Simulation summary

According to first-order quasi-harmonic phonons in HSE06 (with r2SCAN's k-mesh correction), CaLaMgTaO6 [Pc] has a volume at 300 K with vibrations by HSE06 of 12.47 Å³ per atom and a share of the positive part of the expansion at 300 K that modes with a negative Grüneisen parameter cancel, by HSE06 of 0.00 %.